Calculated properties

Task: estimate the r2SCAN result for MgO2Zn (No. 26).
Answer: highest piezoelectric coupling k² for thickness-longitudinal vibration 14.2 %, maximum longitudinal piezoelectric strain coefficient 15.5 pC/N, maximum longitudinal piezoelectric constant e33 1.45 C/m², maximum effective transverse piezoelectric coefficient e31,f 1.44 C/m², piezoelectric voltage coefficient g33 along the direction of its maximum 156.4 mV m/N and max. harvester FoM e31,f²/ε 26.1 GPa